Zr<sub>2</sub>Se<sub>2</sub>S [C2/m, no. 12] | r2SCAN meta-GGA | ε<sub>1</sub> at 633 nm 0.24 | imaginary part of the dielectric constant at a wavelength of 633 nm 4.5
LiPd<sub>6</sub>Si<sub>4</sub> [P-6m2, no. 187] | r2SCAN meta-GGA | ε<sub>1</sub> at 633 nm 0.54 | imaginary part of the dielectric constant at a wavelength of 633 nm 15